First-principles data

formula, symmetry, functional, volume of the unit cell (Z = 4) [Å³]
CrMoN₂, P3̄m1, MACE-MPA-0 (machine-learned potential), 147.4